Calculated properties

When monoclinic CaLa₃Y₂Se₆ in C2/m is calculated with r²SCAN+rVV10, the cell volume V (Z = 2) is 625.7 Å³ and the volume per atom is 26.07 Å³.

When tetragonal BaTiAs₂ in I4̄m2 is calculated with r²SCAN, the volume of the unit cell (Z = 2) is 222.1 Å³.